Simulation summary

SOGGA run on Mn₅FeCo₄ (space group P4/mmm, tetragonal) finished: unit cell volume (10 atoms) = 109.2 Å³
r²SCAN run on MgAg₂ (space group Immm, orthorhombic) finished: unit cell volume = 106.0 Å³, number of formula units Z = 2
r²SCAN+U run on ThHfV₂O₉ (space group Cmc2₁, orthorhombic) finished: cell volume = 842.4 Å³, number of atoms in the cell = 52
SevenNet-l3i5 (machine-learned potential) run on CdSr₂Ca₂O₅ (space group Cm, monoclinic) finished: volume of the conventional unit cell = 308.7 Å³, number of atoms in the cell = 20, volume per atom = 15.43 Å³
r²SCAN run on Gd₂RuOsP₂O₂ (space group P4̄m2, tetragonal) finished: cell volume (Z = 1) = 127.9 Å³
MACE-MPA-0 (machine-learned potential) run on CuPt-ordered InGaSb2 (space group R3m) finished: volume of the unit cell (hexagonal axes) = 395.6 Å³, number of formula units Z = 3
r²SCAN-L run on LaCO3F (space group P-62m) finished: cell volume V (18 atoms) = 223.6 Å³
SG4 run on ZrIr8 (space group I4/mmm) finished: conventional cell volume = 263.2 Å³, number of formula units Z = 2
r²SCAN run on Cs₂SbCl₆ (space group P4/mmm, tetragonal) finished: unit cell volume (18 atoms) = 583.2 Å³, volume per atom = 32.40 Å³
SevenNet-0 (machine-learned potential) run on ZrSiC₂ (space group P6₃mc, hexagonal) finished: cell volume (8 atoms) = 105.3 Å³
MACE-MPA-0 (machine-learned potential) run on In₂GaAl₂Sb₅ (space group Imm2, orthorhombic) finished: unit cell volume = 643.5 Å³, number of atoms in the cell = 20
LDA run on MgScTi₂N (space group P4/mmm, tetragonal) finished: conventional cell volume = 74.60 Å³, number of formula units Z = 1
HISS+SOC run on Ir₃Zn (space group I4/mmm, tetragonal) finished: unit cell volume (Z = 2) = 109.9 Å³, volume per atom = 13.74 Å³
MACE-MPA-0 (machine-learned potential) run on BaSrRuSnO6 (space group I-4) finished: cell volume V (Z = 2) = 275.0 Å³
PBEsol run on Pb₆ZnTe₇ (space group R3̄m, rhombohedral) finished: unit cell volume (hexagonal axes, 42 atoms) = 1334 Å³, volume per atom = 31.75 Å³
r²SCAN run on ScZr₄Se₈ (space group R3̄m, rhombohedral) finished: unit cell volume (hexagonal axes) = 941.5 Å³, number of atoms in the cell = 39, volume per atom = 24.14 Å³